Q: What does rev-vdW-DF2 give for Hf3S2Se2Te2 (space group C2/m, #12)?
A: The unit cell volume is 465.5 Å³ and the number of formula units Z is 2.

Q: What does r2SCAN+SOC give for Hf2MoSi2 (space group P4/mbm, #127)?
A: The unit cell volume (Z = 2) is 165.7 Å³ and the volume per atom is 16.57 Å³.

Task: estimate the MACE-MPA-0 (machine-learned potential) result for NaTl-type LiZn (space group Fd-3m).
Answer: unit cell volume 234.6 Å³ and number of atoms in the cell 16

Q: What does LDA give for CuLi (space group Pm-3m, #221)?
A: The unit cell volume is 22.59 Å³ and the number of formula units Z is 1.

Q: What does r²SCAN give for Ba2CaO6W (space group C2/m, #12)?
A: The unit cell volume is 296.6 Å³ and the number of atoms in the cell is 20.

Q: What does MACE-MPA-0 (machine-learned potential) give for RbLiTa2O6 (space group R3m)?
A: The unit cell volume (hexagonal axes) is 395.4 Å³ and the number of atoms in the cell is 30.

Task: estimate the r²SCAN result for AgBiO8W2 (space group C2/m, #12).
Answer: unit cell volume 643.2 Å³ and number of formula units Z 4

Task: estimate the PBEsol result for La6O12W (space group R-3, #148).
Answer: unit cell volume (hexagonal axes) 891.9 Å³, number of formula units Z 3 and volume per atom 15.65 Å³

Q: What does PET-MAD (a learned potential that was trained on r2SCAN), at its own relaxed structure and not DFT's give for Rh3Sc (space group Pm-3m, #221)?
A: The unit cell volume (4 atoms) is 59.52 Å³.

Q: What does r²SCAN give for AgBaGa (space group P2_13, #198)?
A: The unit cell volume (12 atoms) is 347.6 Å³ and the volume per atom is 28.97 Å³.

Q: What does r2SCAN+rVV10 give for BaClI (space group Pnma, #62)?
A: The unit cell volume is 411.5 Å³ and the number of formula units Z is 4.

Task: estimate the MACE-MPA-0 (machine-learned potential) result for NO3Sr2Ta (space group Cmcm, #63).
Answer: unit cell volume (Z = 4) 423.1 Å³

Task: estimate the PBEsol result for Co2Cu (space group P-3m1, #164).
Answer: unit cell volume 32.13 Å³ and number of atoms in the cell 3

Task: estimate the r²SCAN result for Hf4Co2NiIr (space group Pmm2).
Answer: unit cell volume 259.3 Å³ and number of formula units Z 2

Q: What does r2SCAN+U give for CoLi4Mn3O8 (space group C2/m, #12)?
A: The unit cell volume (32 atoms) is 290.9 Å³ and the volume per atom is 9.090 Å³.

Task: estimate the PBEsol result for Y3ScO (space group Pm-3m).
Answer: unit cell volume (5 atoms) 110.6 Å³